Simulation summary

La4GeS3 (I4/mmm, #139) by DFT-r2SCAN → λ⟨ω²⟩ 94.7 meV², Allen-Dynes logarithmic average frequency ω_ln (r2SCAN, any SOC correction included) 16.3 meV
Nd3Mg4In4 (Immm) by DFT-r2SCAN → λ⟨ω²⟩ 45 meV², Allen-Dynes logarithmic average frequency ω_ln (r2SCAN, any SOC correction included) 11.4 meV